| Compound | Symmetry | Theory | Hafnium 5d density of states at the Fermi energy per eV per hafnium atom | Nickel 3d density of states at the Fermi energy per eV per nickel atom | Silicon 3p density of states at the Fermi energy per eV per silicon atom |
|---|---|---|---|---|---|
| Hf2NiSi2 | P4/mbm | r²SCAN | 0.53 | 0.45 | 0.097 |